DFT results

When Ni3ZnC (Pm-3m) is calculated with r²SCAN, the perceptual lightness L* is 75, the CIELAB a* is -2, the b* is 8 and the CIELAB chroma C* is 8.
We ran r2SCANh on a neutral Te vacancy (site 3 of 5) in Sn2Ge4SeTe5 (Pm) (24-atom cell) (remark: doubtful) and found that its calculated widest gap in the density of states around EF is 0.423 eV and its calculated energy of the lowest unoccupied state relative to the highest occupied state is 0.423 eV.
When hexagonal ThLu3 (P63/mmc) is calculated with r²SCAN, the calculated band gap is 0.00 eV.
We ran r2SCAN with HSE06 band edges on a V_Au center in monoclinic KAuI4O12 (C2) (remark: further charges may be stable) and found that its number of unpaired electrons in the +3 charge state is 0.00, its number of unpaired electrons in the +1 charge state is 2, its number of unpaired electrons in the -1 charge state is 0.00 and its number of unpaired electrons in the -3 charge state is 0.00.
We ran r2SCAN+rVV10 on orthorhombic Sn3CuO4 (Amm2) and found that its lowest optical-branch frequency at the BZ center (negative for an imaginary mode) is 72.49 cm⁻¹.
We ran HSE06 on purple plague (Al2Au) (remark: doubtful: it includes the strain energy of another functional's geometry) and found that its enthalpy of formation is -0.46 eV per atom. In experiments on it, the formation enthalpy is -30.2 kcal/mol, or -0.437 eV/atom (298 K).
When triclinic Bi2Ag4Mg (P-1) is calculated with r2SCAN+rVV10, the density is 9.45 g/cc, the energy above the convex hull of competing phases is 34 meV per atom, the atomisation energy per atom is 2.84 eV per atom and the electronic DOS g(EF) is 0.29 per eV per atom.
We ran r2SCAN+rVV10 with HSE06 band edges on P63mc GaN(10-10) on P41212 SiO2(001) and found that its valence band step from SiO2 to GaN is 1.65 eV and its conduction band step from SiO2 to GaN is -2.71 eV. As measured, the interface of GaN with SiO2 has a valence band offset of 2.4 eV (GaN's edge is the higher, ALD film, XPS) and a conduction band offset of 3.6 eV (SiO2's edge is the higher, plasma oxidation of Si, XPS).
We ran r²SCAN on rhombohedral CuIr3 (R-3m) and found that its interband contribution to ε2 at 0.5 eV is 114, its interband contribution to ε2 at 0.75 eV is 108, its interband contribution to ε2 at 1 eV is 89, its interband contribution to ε2 at 1.25 eV is 59, its interband contribution to ε2 at 1.5 eV is 44 and its interband contribution to ε2 at 2 eV is 29.
When a N_O center in glassy O60Sr20Ti20 (site average at EF = Ev, μ values from the N2 and O2 molecules) is calculated with r²SCAN (remark: the same calculation in HSE06 failed its lab check; a learned potential made the glass), the defect formation energy (q = +1) is 3.60 eV, the defect formation energy (q = 0) is 5.27 eV and the defect formation energy (q = -1) is 6.62 eV.
When orthorhombic FeV3N (Cmcm) is calculated with r²SCAN, the avg. Bader charge (V) is 0.97 e, the avg. Bader charge (Fe) is -1.16 e and the avg. Bader charge (N) is -1.75 e.
We ran r2SCAN shifted to the HSE06 gap on hexagonal TcRaH9 (P63/mmc) and found that its direct optical absorption onset E_onset at 1 μm⁻¹ is 5.15 eV, its calculated absorption edge offset above Eg is 0.35 eV, its direct optical absorption onset E_onset at 10 μm⁻¹ is 5.61 eV, its absorption coefficient at 589 nm from direct transitions is 0.00 per μm and its limiting efficiency of a 0.5-micrometre-thick solar cell based on the direct absorption spectrum is 0.0 %.
We ran r2SCAN+rVV10 on Cr2AlC (0001) grown on NbTe2 (20-1) and found that its work of separation (WoS) is 2.14 J/m2, its shortest interatomic distance across the interface is 2.53 Å and its contact potential difference is -0.276 eV.
We ran r2SCAN+U on tetragonal Ni3Rb4F10 (I4/mmm) and found that its Ni–F nearest-neighbor distance is 2.00 Å and its Rb–F nearest-neighbor distance is 2.85 Å.
When tetragonal PtPdNb6 (I4/mmm) is calculated with r²SCAN, the ρλ product along the least favorable axis is 11.8 ×10⁻¹⁶ Ω m².
We ran r2SCAN+U on triclinic U2I6Br (P1) and found that its energy above the hull (EAH) is 50 meV per atom and its density is 4.55 g/cc.
We ran r²SCAN on CoPtCuAl5 (P4mm) and found that its lattice constant a is 2.858 Å, its lattice parameter c is 13.49 Å, its density is 6.816 g/cc and its ⟨dNN⟩ is 2.581 Å.
We ran r²SCAN on orthorhombic Ga6V6Zr (Immm) and found that its ρλ product along the least favorable axis is 30.2 ×10⁻¹⁶ Ω m² and its transport spin polarization is -4 %.
We ran r2SCAN+U on trigonal PuLaKCl6 (P-31c) and found that its K-site Vzz is 0.33 ×10²¹ V/m², its electric field gradient asymmetry η at the potassium nucleus is 0.00, its absolute value of the nuclear quadrupole coupling constant of potassium is 0.480 MHz, its highest NQR transition frequency for K is 0.240 MHz, its La-site Vzz is 3.83 ×10²¹ V/m² and its electric field gradient asymmetry η at the lanthanum nucleus is 0.00.
We ran r²SCAN on hexagonal CrBeSm3S7 (P63) and found that its cV(298 K) is 0.361 J/g·K.
When monoclinic AuCa2Sr2 (C2/m) is calculated with r²SCAN (remark: elastically unstable), the stiffness matrix element C11 is 26.1 GPa, the stiffness matrix element C12 is 10.0 GPa, the stiffness matrix element C13 is 11.7 GPa, the stiffness matrix element C22 is 36.2 GPa, the stiffness matrix element C23 is 11.5 GPa and the stiffness matrix element C33 is 31.3 GPa.
When Hf3NbC2Si2 (P3m1) is calculated with PBEsol, the average volume per atom is 14.8 Å^3/atom.
We ran r²SCAN on monoclinic IrGeAs (P21/c) and found that its enthalpy of formation is -0.41 eV per atom.
When rhombohedral Li2SbAsO6 (R3) is calculated with HSE06, the calculated band gap is 5.26 eV.